LaCuSnS3 [Pnma, #62], 119Sn Mössbauer effect by r2SCAN -> δ_IS (Sn, rel. to CaSnO3 or SnO2) 3.92 mm/s, Sn quadrupole splitting 0.44 mm/s, electric field gradient (EFG) V_zz at tin nuclei -5.29 ×10²¹ V/m², η of the EFG at Sn 0.05